{"formula": "F4 K1 Mn1 Rb1", "sg": "I4mm", "xc": "PBEsol", "unit-cell volume [Å³]": 238.8, "number of formula units Z": 2}
{"formula": "Ba6 Ni1 Zn1", "sg": "P3̄1c", "xc": "BEEF-vdW", "unit-cell volume [Å³]": 832.6, "number of formula units Z": 2}
{"formula": "AlIn2GaAs4", "sg": "P-42m", "xc": "PBE", "unit-cell volume [Å³]": 211.7, "number of atoms in the cell": 8}
{"formula": "Ca1 Sn1 Sr1", "sg": "P6̄2m", "xc": "PBE", "unit-cell volume [Å³]": 319.2, "number of formula units Z": 3, "volume per atom [Å³]": 35.47}
{"formula": "BaUTe4", "sg": "C2/m", "xc": "PBEsol", "unit-cell volume (24 atoms) [Å³]": 784.5, "volume per atom [Å³]": 32.69}
{"formula": "Al2 As1 P1", "sg": "P3m1", "xc": "PET-OMat-S+D3(BJ) (machine-learned potential)", "unit-cell volume (4 atoms) [Å³]": 85.85}
{"formula": "Sr2CuO2Cl2", "sg": "I4/mmm", "xc": "r2SCAN+rVV10", "unit-cell volume [Å³]": 242.6, "number of atoms in the cell": 14, "volume per atom [Å³]": 17.33}
{"formula": "Ag1 C1 Ti2", "sg": "P2₁/m", "xc": "r2SCAN", "unit-cell volume (8 atoms) [Å³]": 112.1, "volume per atom [Å³]": 14.01}